First-principles data

crystal; symmetry; theory; result
orthorhombic Ca2Bi2O7; Imma, #74; DFT-r2SCAN; "energy above hull 0.0 meV/atom; cohesive energy 4.46 eV/atom; density 6.52 g/cm³; formation energy with spin-orbit coupling -1.775 eV/atom"
monoclinic Bi2NiF8; C2/m, #12; r²SCAN+U+rVV10; "energy above hull 113 meV/atom; density 7.54 g/cm³; formation energy with spin-orbit coupling -2.331 eV/atom"
orthorhombic Rb2CrBr2Cl2; Cmce, #64; r²SCAN+U+rVV10; "energy above hull 0.0 meV/atom; density 3.55 g/cm³"
trigonal Ta3TeI3Br4; P3m1, #156; r²SCAN+rVV10; "energy above hull 14 meV/atom; cohesive energy 4.21 eV/atom; density 7.05 g/cm³; formation energy with spin-orbit coupling -0.767 eV/atom"